Calculated properties

crystal  symmetry  case  method  remark  result
H₅NBr₂  Imm2, No. 44  under 2 GPa  r2SCAN+D3(BJ)  -  volume 14.1 Å³ per atom
BaCrV₂O₈  P3̄m1, No. 164  -  PBEsol  -  density of states within about 0.4 eV of the Fermi level 0.273 states/eV per atom; spin polarisation near the Fermi level 99.92 %; largest spin moment on one atom 1.755 μB
Ga₄C₃  R3̄m, No. 166  biaxial ε∥ = +0.8%, (0001) plane  PET-OMat-S (machine-learned potential)  without LO-TO splitting  highest zone-center phonon 631 cm⁻¹
Mg₂Zn₂Se₃Te  Cm, No. 8  antimony at the selenium position (next to 1 Mg and 3 Zn), sublattice concentration 1/12  HSEsol  -  calculated widest gap near the Fermi level 1.338 eV; calculated gap between filled and empty levels 0.784 eV; net spin moment of the cell 1 μB; largest spin moment on one atom 0.393 μB